wurtzite-derived beryllium silicon nitride; r²SCAN0; calculated energy gap 7.68 eV
WTa₅C₃ in P3m1; DFT-r2SCAN; modulus of elasticity in shear 152 GPa; Young's modulus of elasticity 386 GPa
zirconium germanate (ZrGeO₄) in I4₁/a, Nb atom occupying a Zr lattice site; r²SCAN with HSE06 band edges; (1+/0) donor level above the valence band 3.60 eV; (1+/0) donor level below the conduction band 2.18 eV
Th3P4-type Nd₃Te₄; vdW-DF-cx; formation enthalpy -1.49 eV/atom
Na2AsBr5 in C2; r²SCAN+rVV10; E_hull 76 meV per atom; cohesive energy (E_coh) 2.66 eV/atom; mass per unit volume 3.58 g/cm³
amorphous Al0.8Si0.2O1.6 on 4H-SiC; r²SCAN with hybrid band edges (remark: a learned potential made the glass; this method failed a lab check: barrier for electrons); barrier height for electrons going from 4H-SiC to Al₀.₈Si₀.₂O₁.₆ 1.298 eV
C₈H₇KO₂S in P2₁/c; r²SCAN+rVV10; electron effective mass 19.00 m_e
CuAu-ordered GaAlAs2 in P-4m2, As on Ga's site; r²SCAN with HSE06 band edges; N_unpaired (q = +2) 0.00; N_unpaired (q = +1) 1; N_unpaired (q = 0) 0.00